First-principles data

r2SCAN+rVV10 run on B1 calcium monoselenide finished: total magnetic moment per formula unit = 0.00 μB
DFT-PBEsol run on monoclinic PtPdCo6Si4 in Pm (remark: another spin order may be lower) finished: magnetic moment = 2.45 μB/formula unit
DFT-PBE run on U2Ag9Al8 in R-3m finished: total magnetic moment per formula unit = 0.00 μB
DFT-PBEsol run on monoclinic LiV2O4 in P21/m (remark: another spin order may be lower) finished: magnetic moment per formula unit = 3.00 μB
DFT-PBE run on orthorhombic EuAsTe in Pnma finished: total magnetic moment = 6.4 μB/formula unit
DFT-r2SCAN run on SmHg2Ga2 in I4/mmm (remark: 4f moments left out) finished: magnetic moment = 0.00 μB/formula unit
DFT-HSE06 run on orthorhombic BeCr2S4 in Pnma finished: total magnetization per formula unit = 6.00 Bohr magnetons
r2SCAN+D4 run on tetragonal bismuthyl bromide in P4/nmm finished: magnetic moment per formula unit = 0.00 μB